Tb contact on InGaP2(001) by r2SCAN meta-GGA → specific interface energy γ_i -3.66 J m⁻²
OsB2 on SiGe(001) by r2SCAN meta-GGA → specific interface energy γ_i 1.44 J m⁻²